1. CuNpS₃Sr [Cmcm]: r2SCAN meta-GGA unit cell volume 547.7 Å³, number of formula units Z 4
2. Cl₂F₂Fr₂Hg [I4/mmm]: DFT (PBEsol) unit cell volume 395.5 Å³, number of formula units Z 2
3. MoN₆Zr₃ [Ibca]: r2SCAN meta-GGA unit cell volume (Z = 8) 999.2 Å³, volume per atom 12.49 Å³
4. CrNbSi [P-62m]: SevenNet-l3i5 (machine-learned potential) unit cell volume (Z = 3) 127.4 Å³
5. Nb [Fd-3m]: SevenNet-l3i5 (machine-learned potential) unit cell volume 457.6 Å³, number of atoms in the cell 24
6. diamond-cubic Ge [Fd-3m]: DFT (PBE) unit cell volume 193.3 Å³, number of atoms in the cell 8, volume per atom 24.16 Å³
7. InGa2Al2As5 [C2]: r2SCAN+rVV10 unit cell volume 471.8 Å³, number of atoms in the cell 20, volume per atom 23.59 Å³
8. Ir₃RhSn₂Ti₂ [C222]: DFT (PBEsol) unit cell volume 247.1 Å³, number of atoms in the cell 16, volume per atom 15.45 Å³